{"formula": "Zn2TiGe", "sg": "P4/mmm, #123", "xc": "r2SCAN meta-GGA", "distance to the convex hull [meV atom⁻¹]": 25, "atomization energy per atom [eV per atom]": 3.18, "DOS at the Fermi level [per eV per atom]": 0.28, "bare Sommerfeld coefficient [mJ/(mol K²)]": 2.60, "ρ_calc [g/cc]": 7.10}
{"formula": "Mg2SnGeO6", "sg": "R3", "xc": "GGA-PBEsol", "⟨ε∞⟩": 3.767, "mean linear expansion coefficient α at 300 K [10⁻⁶/K]": 7.734, "Grüneisen coefficient at a temperature of 300 K": 1.267, "Cp(300 K) [J/(mol K)]": 186.1, "entropy at 298.15 K [J/(mol K)]": 155.4, "direction-averaged n(0)": 1.941}
{"formula": "MgScIrNi", "sg": "F-43m", "xc": "PBEsol+DMFT", "Sommerfeld parameter γ [mJ/(mol K²)]": 3.332}
{"formula": "Hf3Lu4O12", "sg": "P-1, #2", "xc": "r2SCAN meta-GGA", "molar heat capacity at constant volume at 50 K [J/(mol K)]": 68, "molar heat capacity at constant volume at 100 K [J/(mol K)]": 163, "molar heat capacity at constant volume at 200 K [J/(mol K)]": 298, "molar heat capacity at constant volume at 298 K [J/(mol K)]": 370, "molar heat capacity at constant volume at 600 K [J/(mol K)]": 443, "molar heat capacity at constant volume at 1000 K [J/(mol K)]": 462}
{"formula": "Y2AsSe", "sg": "I41/amd, #141", "xc": "r2SCAN meta-GGA", "distance to the convex hull [meV atom⁻¹]": 0.0, "atomization energy per atom [eV per atom]": 5.39, "DOS at the Fermi level [per eV per atom]": 0.33, "bare Sommerfeld coefficient [mJ/(mol K²)]": 3.08, "ρ_calc [g/cc]": 5.67}
{"formula": "VTiC2", "sg": "P4/mmm, #123", "xc": "GGA-PBEsol", "mean linear expansion coefficient α at 300 K [10⁻⁶/K]": 6.515, "Grüneisen coefficient at a temperature of 300 K": 1.851, "Cp(300 K) [J/(mol K)]": 70.36, "entropy at 298.15 K [J/(mol K)]": 53.32}
{"formula": "Ag2BiF6", "sg": "Pmn21", "xc": "r2SCAN meta-GGA", "distance to the convex hull [meV atom⁻¹]": 31, "atomization energy per atom [eV per atom]": 3.32, "DOS at the Fermi level [per eV per atom]": 0.24, "bare Sommerfeld coefficient [mJ/(mol K²)]": 5.04, "ρ_calc [g/cc]": 6.55, "SOC-corrected formation energy [eV per atom]": -1.773}
{"formula": "Nb4CN2", "sg": "I-4m2, #119", "xc": "PBEsol+DMFT", "Sommerfeld parameter γ [mJ/(mol K²)]": 8.526}
{"formula": "RhNi2MgB", "sg": "P4/mmm, #123", "xc": "r2SCAN meta-GGA", "distance to the convex hull [meV atom⁻¹]": 50, "atomization energy per atom [eV per atom]": 4.89, "DOS at the Fermi level [per eV per atom]": 0.07, "bare Sommerfeld coefficient [mJ/(mol K²)]": 0.85, "ρ_calc [g/cc]": 7.12}
{"formula": "Bi3SnAg4Sr2", "sg": "P-4m2, #115", "xc": "r2SCAN+rVV10", "distance to the convex hull [meV atom⁻¹]": 58, "atomization energy per atom [eV per atom]": 3.14, "DOS at the Fermi level [per eV per atom]": 0.28, "bare Sommerfeld coefficient [mJ/(mol K²)]": 6.7, "ρ_calc [g/cc]": 8.29, "SOC-corrected formation energy [eV per atom]": -0.357}
{"formula": "Ni4MgAs2(001) surface", "sg": "P42/mnm, #136", "case": "3.7 Å film", "xc": "PBEsol+DMFT", "Sommerfeld parameter γ [mJ/(mol K²)]": 31.038}
{"formula": "Y4SbTe3", "sg": "Pm-3m, #221", "xc": "r2SCAN+rVV10", "distance to the convex hull [meV atom⁻¹]": 14, "atomization energy per atom [eV per atom]": 5.00, "DOS at the Fermi level [per eV per atom]": 0.48, "bare Sommerfeld coefficient [mJ/(mol K²)]": 9.04, "ρ_calc [g/cc]": 6.15, "SOC-corrected formation energy [eV per atom]": -1.532}